Simulation summary

compound  symmetry  method  result
monoclinic FeGdCsO3  #11  r²SCAN+U  electron density of states mass 1.5 m_e; effective density of conduction states at 300 K 4.4e+19 per cm³; distance to the next conduction band of its spin 0.01 eV; hole mass 4.3 m_e; hole density of states mass 6.2 m_e; effective density of valence states at 300 K 3.9e+20 per cm³
BaP4Te2  Pnma  r²SCAN+rVV10  electron density of states mass 0.59 m_e; effective density of conduction states at 300 K 1.2e+19 per cm³; distance to the next conduction band 0.02 eV; hole mass 0.71 m_e; hole density of states mass 2.0 m_e; effective density of valence states at 300 K 7.4e+19 per cm³
orthorhombic LiIO3  #33  r²SCAN  electron density of states mass 1.5 m_e; effective density of conduction states at 300 K 4.4e+19 per cm³; distance to the next conduction band 0.08 eV; hole mass 4.7 m_e; hole density of states mass 8.2 m_e; effective density of valence states at 300 K 5.9e+20 per cm³
tetragonal CaFr2Cl4  #139  r²SCAN+rVV10  electron density of states mass 0.39 m_e; effective density of conduction states at 300 K 6.1e+18 per cm³; distance to the next conduction band 0.59 eV; hole mass 6.0 m_e; hole density of states mass 12 m_e; effective density of valence states at 300 K 1e+21 per cm³
trigonal Nb3SI4Br3  #156  r²SCAN+rVV10  electron density of states mass 5.2 m_e; effective density of conduction states at 300 K 2.9e+20 per cm³; distance to the next conduction band 0.74 eV; hole mass 6.7 m_e; hole density of states mass 15 m_e; effective density of valence states at 300 K 1.5e+21 per cm³
tetragonal PaMn2AcO8  #82  r²SCAN+U  electron density of states mass 12 m_e; effective density of conduction states at 300 K 1e+21 per cm³; distance to the next conduction band of its spin 0.01 eV; hole mass 3.5 m_e; hole density of states mass 8.5 m_e; effective density of valence states at 300 K 6.3e+20 per cm³
trigonal SrCmAtO6  #163  r²SCAN  electron density of states mass 0.79 m_e; effective density of conduction states at 300 K 1.8e+19 per cm³; distance to the next conduction band of its spin 0.24 eV; hole mass 12 m_e; hole density of states mass 14 m_e; effective density of valence states at 300 K 1.4e+21 per cm³
triclinic CH2N6O2  #2  r²SCAN+rVV10  electron density of states mass 7.4 m_e; effective density of conduction states at 300 K 5e+20 per cm³; distance to the next conduction band 0.05 eV; hole mass 45 m_e; hole density of states mass 20 m_e; effective density of valence states at 300 K 2.3e+21 per cm³
monoclinic Ta2Ba3Se9  #14  r²SCAN+rVV10  electron density of states mass 1.6 m_e; effective density of conduction states at 300 K 5.2e+19 per cm³; distance to the next conduction band 0.00 eV; hole mass 1.3 m_e; hole density of states mass 1.7 m_e; effective density of valence states at 300 K 5.5e+19 per cm³
orthorhombic CrInZnSe4  #74  r²SCAN  electron density of states mass 1.5 m_e; effective density of conduction states at 300 K 4.8e+19 per cm³; distance to the next conduction band of its spin 0.00 eV; hole mass 1.0 m_e; hole density of states mass 2.6 m_e; effective density of valence states at 300 K 1e+20 per cm³
cubic RhTlCs2Br6  #225  r²SCAN+rVV10  electron density of states mass 4.5 m_e; effective density of conduction states at 300 K 2.4e+20 per cm³; distance to the next conduction band 0.00 eV; hole mass 3.8 m_e; hole density of states mass 14 m_e; effective density of valence states at 300 K 1.3e+21 per cm³
monoclinic AmGeF7  #4  r²SCAN  electron density of states mass 13 m_e; effective density of conduction states at 300 K 1.1e+21 per cm³; distance to the next conduction band of its spin 0.00 eV; distance to the conduction bottom of the other spin 2.57 eV; hole density of states mass 20 m_e; effective density of valence states at 300 K 2.3e+21 per cm³
triclinic C26H22Br2N2O4  #2  r²SCAN+rVV10  electron density of states mass 6.1 m_e; effective density of conduction states at 300 K 3.8e+20 per cm³; distance to the next conduction band 0.00 eV; hole mass 3.8 m_e; hole density of states mass 6.3 m_e; effective density of valence states at 300 K 3.9e+20 per cm³
osarsite (OsAsS)  P21/c  r²SCAN  electron density of states mass 1.4 m_e; effective density of conduction states at 300 K 4.4e+19 per cm³; distance to the next conduction band 0.02 eV; hole mass 1.2 m_e; hole density of states mass 4.3 m_e; effective density of valence states at 300 K 2.2e+20 per cm³
trigonal Re2NaCsO8  #164  r²SCAN  electron density of states mass 19 m_e; effective density of conduction states at 300 K 2e+21 per cm³; distance to the next conduction band 0.00 eV; hole mass 7.5 m_e; hole density of states mass 8.3 m_e; effective density of valence states at 300 K 6e+20 per cm³
tetragonal Li4GeV2SiO10  #115  r²SCAN+U  electron density of states mass 4.4 m_e; effective density of conduction states at 300 K 2.3e+20 per cm³; distance to the next conduction band of its spin 0.00 eV; hole mass 46 m_e; hole density of states mass 21 m_e; effective density of valence states at 300 K 2.4e+21 per cm³
tetragonal CeLaAsO2  #107  r²SCAN  electron density of states mass 22 m_e; effective density of conduction states at 300 K 2.6e+21 per cm³; distance to the next conduction band 0.02 eV; hole mass 0.77 m_e; hole density of states mass 2.4 m_e; effective density of valence states at 300 K 9.5e+19 per cm³
tetragonal AuLi2PS4  #82  r²SCAN  electron density of states mass 3.5 m_e; effective density of conduction states at 300 K 1.6e+20 per cm³; distance to the next conduction band 0.74 eV; hole mass 1.3 m_e; hole density of states mass 1.9 m_e; effective density of valence states at 300 K 6.7e+19 per cm³
cubic ZrBiBaNaO6  #216  r²SCAN  electron density of states mass 0.74 m_e; effective density of conduction states at 300 K 1.6e+19 per cm³; distance to the next conduction band 3.46 eV; hole mass 2.1 m_e; hole density of states mass 8.7 m_e; effective density of valence states at 300 K 6.4e+20 per cm³
CsMnMoCl6  P312  r²SCAN+U+rVV10  electron density of states mass 8.6 m_e; effective density of conduction states at 300 K 6.4e+20 per cm³; distance to the next conduction band of its spin 0.01 eV; distance to the conduction bottom of the other spin 0.28 eV; hole mass 13 m_e; hole density of states mass 8.1 m_e
triclinic C26H20FeN10O4S2  #2  r²SCAN+rVV10  electron density of states mass 9.1 m_e; effective density of conduction states at 300 K 6.9e+20 per cm³; distance to the next conduction band of its spin 0.02 eV; distance to the conduction bottom of the other spin 0.02 eV; hole density of states mass 11 m_e; effective density of valence states at 300 K 9.6e+20 per cm³
C8H4Br6  P21/c  r²SCAN+rVV10  electron density of states mass 2.2 m_e; effective density of conduction states at 300 K 8.3e+19 per cm³; distance to the next conduction band 0.07 eV; hole mass 2.4 m_e; hole density of states mass 3.8 m_e; effective density of valence states at 300 K 1.9e+20 per cm³
cubic ZrBaS3  #221  r²SCAN+rVV10  electron density of states mass 1.1 m_e; effective density of conduction states at 300 K 2.8e+19 per cm³; distance to the next conduction band 0.00 eV; hole mass 0.92 m_e; hole density of states mass 2.7 m_e; effective density of valence states at 300 K 1.1e+20 per cm³
rhombohedral UNa2RbCl6  #146  r²SCAN+U  electron density of states mass 3.3 m_e; effective density of conduction states at 300 K 1.5e+20 per cm³; distance to the next conduction band of its spin 0.01 eV; distance to the conduction bottom of the other spin 0.25 eV; hole density of states mass 36 m_e; effective density of valence states at 300 K 5.5e+21 per cm³
cubic Sn2Sm2O7  #227  r²SCAN  electron density of states mass 0.35 m_e; effective density of conduction states at 300 K 5.2e+18 per cm³; distance to the next conduction band 1.53 eV; hole mass 1.9 m_e; hole density of states mass 4.4 m_e; effective density of valence states at 300 K 2.3e+20 per cm³
monoclinic PuCeBa2O6  #14  r²SCAN  electron density of states mass 39 m_e; effective density of conduction states at 300 K 6.2e+21 per cm³; distance to the next conduction band of its spin 0.00 eV; distance to the conduction bottom of the other spin 0.03 eV; hole mass 13 m_e; hole density of states mass 7.3 m_e
Cu2ZnSnSe2S2  Fmm2  r²SCAN  electron density of states mass 0.073 m_e; effective density of conduction states at 300 K 5e+17 per cm³; distance to the next conduction band 1.71 eV; hole mass 0.56 m_e; hole density of states mass 1.0 m_e; effective density of valence states at 300 K 2.5e+19 per cm³
monoclinic Li3RbS2  #12  r²SCAN  electron density of states mass 0.40 m_e; effective density of conduction states at 300 K 6.3e+18 per cm³; distance to the next conduction band 0.94 eV; hole mass 2.0 m_e; hole density of states mass 6.6 m_e; effective density of valence states at 300 K 4.2e+20 per cm³
monoclinic Na2BrO6Cl  #4  r²SCAN  electron density of states mass 9.4 m_e; effective density of conduction states at 300 K 7.3e+20 per cm³; distance to the next conduction band 0.00 eV; hole mass 9.7 m_e; hole density of states mass 17 m_e; effective density of valence states at 300 K 1.8e+21 per cm³
monoclinic C3H7ClOSn  #14  r²SCAN+rVV10  electron density of states mass 2.6 m_e; effective density of conduction states at 300 K 1e+20 per cm³; distance to the next conduction band 0.19 eV; hole mass 4.8 m_e; hole density of states mass 4.5 m_e; effective density of valence states at 300 K 2.4e+20 per cm³
orthorhombic PuInCuS3  #63  r²SCAN  electron density of states mass 7.0 m_e; effective density of conduction states at 300 K 4.6e+20 per cm³; distance to the next conduction band of its spin 0.00 eV; hole mass 1.3 m_e; hole density of states mass 1.4 m_e; effective density of valence states at 300 K 4.1e+19 per cm³
CaMg5Sb4  P-3m1  r²SCAN+rVV10  electron density of states mass 1.4 m_e; effective density of conduction states at 300 K 4.3e+19 per cm³; distance to the next conduction band 0.32 eV; hole mass 0.30 m_e; hole density of states mass 0.43 m_e; effective density of valence states at 300 K 7.1e+18 per cm³